Crystal, Method, Remark, Result
amorphous Zr65Ta29Hf6 oxide, r2SCAN+rVV10, a learned potential made the glass, "vibrational specific heat (harmonic, T = 100 K) 0.149 kJ/(kg K); vibrational specific heat (harmonic, T = 150 K) 0.230 kJ/(kg K); vibrational specific heat (harmonic, T = 200 K) 0.293 kJ/(kg K); vibrational specific heat (harmonic, T = 250 K) 0.340 kJ/(kg K); vibrational specific heat (harmonic, T = 300 K) 0.375 kJ/(kg K); vibrational specific heat (harmonic, T = 400 K) 0.419 kJ/(kg K)"
a-Hf₀.₇₁Si₀.₂₉O₀.₉₃₈N₀.₇₀₈, r2SCAN+rVV10, a learned potential made the glass, "vibrational specific heat (harmonic, T = 100 K) 0.118 kJ/(kg K); vibrational specific heat (harmonic, T = 150 K) 0.175 kJ/(kg K); vibrational specific heat (harmonic, T = 200 K) 0.223 kJ/(kg K); vibrational specific heat (harmonic, T = 250 K) 0.260 kJ/(kg K); vibrational specific heat (harmonic, T = 300 K) 0.290 kJ/(kg K); vibrational specific heat (harmonic, T = 400 K) 0.330 kJ/(kg K)"
Ni₆₆W₃₄ metallic glass, DFT (r2SCAN), a learned potential made the glass; some cells are partly ordered, "vibrational specific heat (harmonic, T = 500 K) 0.240 kJ/(kg K); vibrational specific heat (harmonic, T = 600 K) 0.242 kJ/(kg K)"
a-Si₀.₆₃Ca₀.₃₇O₀.₈₁₅N₀.₅₄₃, r2SCAN+rVV10, a learned potential made the glass, "vibrational specific heat (harmonic, T = 100 K) 0.257 kJ/(kg K); vibrational specific heat (harmonic, T = 150 K) 0.407 kJ/(kg K); vibrational specific heat (harmonic, T = 200 K) 0.531 kJ/(kg K); vibrational specific heat (harmonic, T = 250 K) 0.631 kJ/(kg K); vibrational specific heat (harmonic, T = 300 K) 0.712 kJ/(kg K); vibrational specific heat (harmonic, T = 400 K) 0.830 kJ/(kg K)"
a-Si₁₉C₅₀H₃₁ (density 1.668 g/cm³), r2SCAN+rVV10, a learned potential made the glass, "vibrational specific heat (harmonic, T = 100 K) 0.284 kJ/(kg K); vibrational specific heat (harmonic, T = 150 K) 0.466 kJ/(kg K); vibrational specific heat (harmonic, T = 200 K) 0.637 kJ/(kg K); vibrational specific heat (harmonic, T = 250 K) 0.793 kJ/(kg K); vibrational specific heat (harmonic, T = 300 K) 0.934 kJ/(kg K); vibrational specific heat (harmonic, T = 400 K) 1.17 kJ/(kg K)"
a-Si₁₆C₅₈N₁₄H₁₂ (density 2.920 g/cm³), r2SCAN+rVV10, a learned potential made the glass; the glass is under strong stress; the alloy has partly unmixed, "vibrational specific heat (harmonic, T = 500 K) 1.15 kJ/(kg K); vibrational specific heat (harmonic, T = 600 K) 1.29 kJ/(kg K)"
Co₆₅Nb₂₀Fe₁₅ metallic glass, DFT (r2SCAN), a learned potential made the glass; some cells are partly ordered, "vibrational specific heat (harmonic, T = 500 K) 0.372 kJ/(kg K); vibrational specific heat (harmonic, T = 600 K) 0.375 kJ/(kg K)"
a-Ge₃₆Te₃₅Se₂₉, r2SCAN+rVV10, a learned potential made the glass, "vibrational specific heat (harmonic, T = 100 K) 0.195 kJ/(kg K); vibrational specific heat (harmonic, T = 150 K) 0.227 kJ/(kg K); vibrational specific heat (harmonic, T = 200 K) 0.242 kJ/(kg K); vibrational specific heat (harmonic, T = 250 K) 0.250 kJ/(kg K); vibrational specific heat (harmonic, T = 300 K) 0.255 kJ/(kg K); vibrational specific heat (harmonic, T = 400 K) 0.260 kJ/(kg K)"
a-Ge₃₄As₂₆Te₄₀, r2SCAN+rVV10, a learned potential made the glass, "vibrational specific heat (harmonic, T = 100 K) 0.193 kJ/(kg K); vibrational specific heat (harmonic, T = 150 K) 0.225 kJ/(kg K); vibrational specific heat (harmonic, T = 200 K) 0.239 kJ/(kg K); vibrational specific heat (harmonic, T = 250 K) 0.247 kJ/(kg K); vibrational specific heat (harmonic, T = 300 K) 0.251 kJ/(kg K); vibrational specific heat (harmonic, T = 400 K) 0.256 kJ/(kg K)"
amorphous 63.9Al₂O₃·36.1SiO₂, r2SCAN+rVV10, a learned potential made the glass, "vibrational specific heat (harmonic, T = 100 K) 0.226 kJ/(kg K); vibrational specific heat (harmonic, T = 150 K) 0.396 kJ/(kg K); vibrational specific heat (harmonic, T = 200 K) 0.547 kJ/(kg K); vibrational specific heat (harmonic, T = 250 K) 0.672 kJ/(kg K); vibrational specific heat (harmonic, T = 300 K) 0.773 kJ/(kg K); vibrational specific heat (harmonic, T = 400 K) 0.915 kJ/(kg K)"
a-As₃₁Te₁₁Se₅₈, r2SCAN+rVV10, a learned potential made the glass, "vibrational specific heat (harmonic, T = 500 K) 0.295 kJ/(kg K); vibrational specific heat (harmonic, T = 600 K) 0.297 kJ/(kg K)"
amorphous Zr38La29Hf19Nb14 oxide, r2SCAN+rVV10, a learned potential made the glass, "vibrational specific heat (harmonic, T = 500 K) 0.432 kJ/(kg K); vibrational specific heat (harmonic, T = 600 K) 0.445 kJ/(kg K)"
W₆₂Si₃₈ metallic glass, DFT (r2SCAN), a learned potential made the glass, "vibrational specific heat (harmonic, T = 100 K) 0.111 kJ/(kg K); vibrational specific heat (harmonic, T = 150 K) 0.143 kJ/(kg K); vibrational specific heat (harmonic, T = 200 K) 0.162 kJ/(kg K); vibrational specific heat (harmonic, T = 250 K) 0.174 kJ/(kg K); vibrational specific heat (harmonic, T = 300 K) 0.181 kJ/(kg K); vibrational specific heat (harmonic, T = 400 K) 0.189 kJ/(kg K)"
amorphous 36.1Al₂O₃·29.9BaO·17.7HfO₂·16.3SrO, r2SCAN+rVV10, a learned potential made the glass, "vibrational specific heat (harmonic, T = 500 K) 0.520 kJ/(kg K); vibrational specific heat (harmonic, T = 600 K) 0.540 kJ/(kg K)"
amorphous Si63Zn19Ti18 oxide, r2SCAN+rVV10, a learned potential made the glass, "vibrational specific heat (harmonic, T = 500 K) 0.843 kJ/(kg K); vibrational specific heat (harmonic, T = 600 K) 0.890 kJ/(kg K)"
"a-HfSiOxNy (Hf:Si = 92:8, O:N = 84:16)", r2SCAN+rVV10, a learned potential made the glass, "vibrational specific heat (harmonic, T = 100 K) 0.115 kJ/(kg K); vibrational specific heat (harmonic, T = 150 K) 0.169 kJ/(kg K); vibrational specific heat (harmonic, T = 200 K) 0.212 kJ/(kg K); vibrational specific heat (harmonic, T = 250 K) 0.245 kJ/(kg K); vibrational specific heat (harmonic, T = 300 K) 0.270 kJ/(kg K); vibrational specific heat (harmonic, T = 400 K) 0.302 kJ/(kg K)"
amorphous 47.1Al₂O₃·52.9ZnO, r2SCAN+rVV10, a learned potential made the glass, "vibrational specific heat (harmonic, T = 500 K) 0.801 kJ/(kg K); vibrational specific heat (harmonic, T = 600 K) 0.837 kJ/(kg K)"
amorphous 66.7In₂O₃·33.3WO₃, r2SCAN+rVV10, a learned potential made the glass, "vibrational specific heat (harmonic, T = 500 K) 0.399 kJ/(kg K); vibrational specific heat (harmonic, T = 600 K) 0.411 kJ/(kg K)"
amorphous Ta50Ti32Bi18 oxide, r2SCAN+rVV10, a learned potential made the glass, "vibrational specific heat (harmonic, T = 100 K) 0.144 kJ/(kg K); vibrational specific heat (harmonic, T = 150 K) 0.211 kJ/(kg K); vibrational specific heat (harmonic, T = 200 K) 0.263 kJ/(kg K); vibrational specific heat (harmonic, T = 250 K) 0.302 kJ/(kg K); vibrational specific heat (harmonic, T = 300 K) 0.332 kJ/(kg K); vibrational specific heat (harmonic, T = 400 K) 0.370 kJ/(kg K)"
a-Al₀.₇₆Hf₀.₁₇Si₀.₀₇O₁.₄₃₃N₀.₁₂₅, r2SCAN+rVV10, a learned potential made the glass, "vibrational specific heat (harmonic, T = 500 K) 0.692 kJ/(kg K); vibrational specific heat (harmonic, T = 600 K) 0.727 kJ/(kg K)"
amorphous 85.7HfO₂·11.4Ta₂O₅·2.9La₂O₃, r2SCAN+rVV10, a learned potential made the glass, "vibrational specific heat (harmonic, T = 500 K) 0.325 kJ/(kg K); vibrational specific heat (harmonic, T = 600 K) 0.336 kJ/(kg K)"
W₅₅Ta₅B₄₀ metallic glass, DFT (r2SCAN), a learned potential made the glass, "vibrational specific heat (harmonic, T = 100 K) 0.0972 kJ/(kg K); vibrational specific heat (harmonic, T = 150 K) 0.126 kJ/(kg K); vibrational specific heat (harmonic, T = 200 K) 0.147 kJ/(kg K); vibrational specific heat (harmonic, T = 250 K) 0.163 kJ/(kg K); vibrational specific heat (harmonic, T = 300 K) 0.175 kJ/(kg K); vibrational specific heat (harmonic, T = 400 K) 0.190 kJ/(kg K)"
amorphous 82ZnO·9.3In₂O₃·8.7SnO₂, r2SCAN+rVV10, a learned potential made the glass, "vibrational specific heat (harmonic, T = 100 K) 0.213 kJ/(kg K); vibrational specific heat (harmonic, T = 150 K) 0.302 kJ/(kg K); vibrational specific heat (harmonic, T = 200 K) 0.368 kJ/(kg K); vibrational specific heat (harmonic, T = 250 K) 0.416 kJ/(kg K); vibrational specific heat (harmonic, T = 300 K) 0.449 kJ/(kg K); vibrational specific heat (harmonic, T = 400 K) 0.490 kJ/(kg K)"
amorphous Ge28S43Te22Se7, r2SCAN+rVV10, a learned potential made the glass, "vibrational specific heat (harmonic, T = 100 K) 0.219 kJ/(kg K); vibrational specific heat (harmonic, T = 150 K) 0.273 kJ/(kg K); vibrational specific heat (harmonic, T = 200 K) 0.305 kJ/(kg K); vibrational specific heat (harmonic, T = 250 K) 0.324 kJ/(kg K); vibrational specific heat (harmonic, T = 300 K) 0.336 kJ/(kg K); vibrational specific heat (harmonic, T = 400 K) 0.349 kJ/(kg K)"
a-Si₀.₈₈Al₀.₁₂O₁.₀₃₁N₀.₆₀₆, r2SCAN+rVV10, a learned potential made the glass, "vibrational specific heat (harmonic, T = 500 K) 0.969 kJ/(kg K); vibrational specific heat (harmonic, T = 600 K) 1.04 kJ/(kg K)"
amorphous 76.4SiO₂·12.4B₂O₃·11.2MgO, r2SCAN+rVV10, a learned potential made the glass; the cells have voids, "vibrational specific heat (harmonic, T = 500 K) 1.02 kJ/(kg K); vibrational specific heat (harmonic, T = 600 K) 1.09 kJ/(kg K)"
a-As₃₇Se₆₃, r2SCAN+rVV10, a learned potential made the glass, "vibrational specific heat (harmonic, T = 500 K) 0.316 kJ/(kg K); vibrational specific heat (harmonic, T = 600 K) 0.318 kJ/(kg K)"
Co₆₀Zr₁₅P₂₅ metallic glass, DFT (r2SCAN), a learned potential made the glass, "vibrational specific heat (harmonic, T = 500 K) 0.422 kJ/(kg K); vibrational specific heat (harmonic, T = 600 K) 0.427 kJ/(kg K)"
amorphous 39.9Al₂O₃·46.2MgO·14SiO₂, r2SCAN+rVV10, a learned potential made the glass, "vibrational specific heat (harmonic, T = 100 K) 0.250 kJ/(kg K); vibrational specific heat (harmonic, T = 150 K) 0.432 kJ/(kg K); vibrational specific heat (harmonic, T = 200 K) 0.588 kJ/(kg K); vibrational specific heat (harmonic, T = 250 K) 0.714 kJ/(kg K); vibrational specific heat (harmonic, T = 300 K) 0.813 kJ/(kg K); vibrational specific heat (harmonic, T = 400 K) 0.949 kJ/(kg K)"
amorphous 38.7SiO₂·7.5La₂O₃·53.8TeO₂, r2SCAN+rVV10, a learned potential made the glass, "vibrational specific heat (harmonic, T = 100 K) 0.196 kJ/(kg K); vibrational specific heat (harmonic, T = 150 K) 0.277 kJ/(kg K); vibrational specific heat (harmonic, T = 200 K) 0.338 kJ/(kg K); vibrational specific heat (harmonic, T = 250 K) 0.386 kJ/(kg K); vibrational specific heat (harmonic, T = 300 K) 0.423 kJ/(kg K); vibrational specific heat (harmonic, T = 400 K) 0.475 kJ/(kg K)"
amorphous La50Lu50 oxynitride with 13% N, r2SCAN+rVV10, a learned potential made the glass, "vibrational specific heat (harmonic, T = 100 K) 0.145 kJ/(kg K); vibrational specific heat (harmonic, T = 150 K) 0.200 kJ/(kg K); vibrational specific heat (harmonic, T = 200 K) 0.239 kJ/(kg K); vibrational specific heat (harmonic, T = 250 K) 0.264 kJ/(kg K); vibrational specific heat (harmonic, T = 300 K) 0.282 kJ/(kg K); vibrational specific heat (harmonic, T = 400 K) 0.302 kJ/(kg K)"
a-Ga₁₀Ge₁₅Se₇₅, r2SCAN+rVV10, a learned potential made the glass, "vibrational specific heat (harmonic, T = 500 K) 0.317 kJ/(kg K); vibrational specific heat (harmonic, T = 600 K) 0.319 kJ/(kg K)"